Computed values

[r2SCAN+rVV10] C11H16N4O5 (P2_1): average Bader volume of C = 7.4 Å^3, average Bader volume of H = 4.8 Å^3, average Bader volume of O = 17.4 Å^3, average Bader volume of N = 14.0 Å^3
[r2SCAN+rVV10 with HSE06 band edges] P4/mmm PdHg(111) on Fm-3m CaO(100) (remark: this method failed a lab check: a barrier's change between two metals on one substrate): n-type Schottky barrier height = 2.93 eV, p-type Schottky barrier height = 2.39 eV
[r2SCAN+rVV10] Sc5In2Bi2 (Cmce): EFG tensor eigenvalue V_zz for In = 8.51 ×10²¹ V/m², EFG asymmetry (In) = 0.05, In quadrupolar coupling constant C_Q (absolute value) = 159 MHz, highest In NQR frequency = 26.5 MHz, EFG tensor eigenvalue V_zz for Bi = 6.05 ×10²¹ V/m², EFG asymmetry (Bi) = 0.94
[r2SCAN meta-GGA] SrLaMgRuO6 (P21): shear elastic modulus = 79 GPa, elastic modulus = 201 GPa
[r2SCAN meta-GGA] Rh2Ba3O7 (I4/mmm): magnetic transition temperature (MFA) = 401 K, θ_CW = 391 K
[DFT (PBEsol)] Ti2ZrCaO7 (C2), F atom occupying an O lattice site (site 3 of 4), sublattice concentration 1/21: total spin magnetic moment of the cell = 1 Bohr magnetons, largest local magnetic moment (spin contribution) = 0.360 Bohr magnetons
[r2SCAN with HSE06 band edges] Ba3Si2B6O16 (P-1), Tm on Ba's site, site 1a at 0 0 0, in the growth that favours it most (remark: further charges may be stable): E_form (E_F at midgap) = 0.51 eV
[r2SCAN meta-GGA] GaAlN2 (Pmc21) (remark: signs depend on the cell's orientation): second-order nonlinear coefficient d32 = -1.16 pm/V, second-order nonlinear coefficient d31 = -0.80 pm/V, second-order nonlinear coefficient d33 = -0.04 pm/V
[r2SCAN+rVV10] CrFeTe4 (P2/m): bulk resistivity times mean free path along the axis where the product is largest = 57.2 ×10⁻¹⁶ Ω m²
[r2SCAN meta-GGA] Sr2Ge2Si (C2/m): volume = 26.1 Å³ per atom
[r2SCAN+rVV10] Ga0.31Zn0.3Sn0.24In0.15Ox glass (remark: a learned potential made the glass): mass density = 5.978 g/cm³, Young's modulus E = 114.156 GPa, avg. CN of cations = 4.988, mean bond length = 2.011 Å, formation energy = -1.790 eV per atom
[HSE06 hybrid DFT] HfO(OH)2 (P21/c): calculated lowest direct bandgap = 6.69 eV, calculated fundamental gap including spin–orbit effects = 6.63 eV
[r2SCAN meta-GGA] Sc2MgGeO6 (P-3m1), under biaxial strain of -1.6% in the (0001) plane: calculated minimum direct energy gap = 0.356 eV
[r2SCAN meta-GGA] Pd3MnCa2Sb4 (P-4m2): electronic DOS at the Fermi energy = 0.38 per eV per atom
[r2SCAN meta-GGA] Pd8VTi2 (C2/m): nearest-neighbour Ti–Pd distance = 2.61 Å, nearest-neighbour V–Pd distance = 2.70 Å
[r2SCAN meta-GGA] RhSb3 (Im-3): percentage of solar radiation absorbed by an opaque slab = 48 %, daylight transmission at 10 nm thickness = 13 %, average imaginary part of the interband relative permittivity (800–2500 nm) = 4.5
[r2SCAN+U] double perovskite TaFeCa2O6: m_h* (3° from c*) = 1.8 mₑ, effective hole mass parallel to b = 6.4 mₑ, effective hole mass along a direction 3° from the a axis = 8.3 mₑ
[r2SCAN+rVV10] BiBa2Sb2 (Immm): 5p-projected electron count per Ba site in the occupied bands = 6.0, band center ε_5p − E_F of occupied Ba states = -13.83 eV, 6s-projected electron count per Bi site in the occupied bands = 1.9, band center ε_6s − E_F of occupied Bi states = -10.73 eV, 6p-projected electron count per Bi site in the occupied bands = 3.7, band center ε_6p − E_F of occupied Bi states = -2.28 eV
[GW (G0W0 from r2SCAN)] rock-salt LiI, (110) surface plane, 10.5 Å thick: calculated minimum direct energy gap = 6.165 eV; vs experiment: bulk LiI (NaCl structure, Fm-3m): band gap 6.1 eV
[r2SCAN+U] V4O3F9 (P1): energy above the convex hull = 2 meV atom⁻¹, ρ = 3.51 g/cm³
[v2-sregTM] CoPd4Zn (P4/mmm), at 12 GPa: density of electronic states g(E) within roughly 0.2 eV on either side of the Fermi level = 0.644 states/eV per atom, near-E_F spin polarization = -46.50 %, largest local magnetic moment (spin contribution) = 2.030 Bohr magnetons
[r2SCAN meta-GGA] PtZnLa2O6 (P2_1/c), T/K = 300: κ_L = 4.1 W m⁻¹ K⁻¹, lattice thermal conductivity κ_pure of isotopically pure material = 4.1 W m⁻¹ K⁻¹, phonon thermal conductivity κ_ph in grains of size 100 nm = 2.9 W m⁻¹ K⁻¹, thermal diffusivity due to phonons = 1.5 mm²/s, volumetric heat capacity at constant volume = 2.68 MJ/(m³ K), heat-capacity-weighted mean anharmonic linewidth relative to frequency (%) = 3.0
[HSE06 hybrid DFT] chalcopyrite ZnGeAs2 (I-42d), under biaxial strain of +3% in the (100) plane: calculated E_gap = 0.63 eV; vs experiment: unstrained ZnGeAs2 (chalcopyrite, I-42d): band gap 1.16 eV
[r2SCAN meta-GGA] E-phase NiTiSi, dilute Mn impurity (remark: it replaces Ti; with a chemical potential of -1.6 eV for the replaced atom): solution enthalpy referenced to the pure solute element = -0.18 eV
[r2SCAN meta-GGA] SnSi4Ge5 (R3m), Al atom occupying a Si lattice site (site 1 of 4), sublattice concentration 1/16: density of electronic states g(E) within roughly 0.4 eV on either side of the Fermi level = 0.085 states/eV per atom
[r2SCAN meta-GGA] Nb2LiB6 (P6/mmm): EFG tensor eigenvalue V_zz for Li = 0.01 ×10²¹ V/m², EFG tensor eigenvalue V_zz for Nb = 5.45 ×10²¹ V/m², EFG asymmetry (Nb) = 0.00, Nb quadrupolar coupling constant C_Q (absolute value) = 42.2 MHz, highest Nb NQR frequency = 7.03 MHz, EFG tensor eigenvalue V_zz for B = 0.63 ×10²¹ V/m²
[DFT (PBEsol)] SnIrNiMn (Pmmm): volume = 14.3 Å³ per atom
[r2SCAN + SOC] VCrInF6 (P312): spin magnetisation = 0.47 T
[r2SCAN meta-GGA] AlFeCu2 (P4/mmm): free-carrier plasma frequency = 4.06 eV, root-mean-square Fermi velocity = 3.91 ×10⁵ m/s, ρ_0 × λ = 14.0 ×10⁻¹⁶ Ω m², minimum unscreened plasma frequency = 2.15 eV, highest plasma frequency ω_p in any direction = 4.73 eV, best-axis ρλ = 11.0 ×10⁻¹⁶ Ω m²
[DFT (PBEsol)] MoY2O2 (I4/mmm) (remark: not the ground state): lowest optical phonon frequency at Γ (imaginary shown as negative) = 92.87 cm-1
[HSE06 hybrid DFT] BaZn(CN2)2 (Pbca), (010) surface, ending in N over Ba, from the bulk band edges: surface electron affinity (EA) = 0.29 eV
[r2SCAN meta-GGA] Au12Pd5Ba2 (R-3m): 5p-projected electron count per Ba site in the occupied bands = 6.0, band center ε_5p − E_F of occupied Ba states = -13.36 eV, 4d-projected electron count per Pd site in the occupied bands = 9.5, band center ε_4d − E_F of occupied Pd states = -2.17 eV, 5d-projected electron count per Au site in the occupied bands = 9.8, band center ε_5d − E_F of occupied Au states = -4.22 eV